Simulation summary

Q: What does r2SCAN+rVV10 give for CsCrBr3 (P63/mmc)?
A: The maximum local magnetic moment is 3.62 μB, the saturation magnetization is 0.00 T, the unsigned degree of spin polarisation at EF is 0.0 % and the energy by which FM order is favored over the best competing order is -8 meV per magnetic atom.

Q: What does PET-OMAD-S (machine-learned potential) give for TiMo2 (I4/mmm)?
A: The mean atomic volume is 15.3 Å3/atom.

Q: What does VASP (PBEsol) give for Cd-doped GaSe (10^16.6 cm⁻³) grown at 740 °C with an anion share of 1?
A: The log10 of the hole concentration in cm⁻³ is 16.48, the log₁₀ of the charge carried by compensating defects in e per cm³ is 15.91 and the supersaturation (μ − μ_sat) is -0.276 eV.

Task: estimate the r2SCAN+rVV10 result for ScI3 (R-3).
Answer: mass density 4.66 g/cc and cohesive energy Ec 3.58 eV atom⁻¹
Measurements on ScI3 (R-3) find a density of 4.65 g/cm³ and a cohesive energy of 3.23 eV per atom (heats of formation).